First-principles data

crystal & symmetry & theory & result \\
\hline
willemite-II silicon nitride & - & LDA & unit cell volume 264.4 Å³; number of atoms in the cell 28 \\
MnSn$_{4}$Te$_{4}$Se & I4 & PBEsol & unit cell volume (20 atoms) 577.2 Å³ \\
LiCd$_{2}$GaO$_{4}$ & I-42m & r2SCAN & unit-cell volume (16 atoms) 216.0 Å³; volume per atom 13.50 Å³ \\
Sn$_{2}$P$_{2}$IBr & Cm & PBEsol & volume of the conventional unit cell 687.0 Å³; number of atoms in the cell 24 \\